Computed values

[DFT (PBEsol)] Mg2Ge2PBi3 [C2]: unit cell volume (16 atoms) = 485.3 Å³, volume per atom = 30.33 Å³
[PET-OMat-S (machine-learned potential)] Cu8Ge [I4/mmm]: unit cell volume = 220.1 Å³, number of formula units Z = 2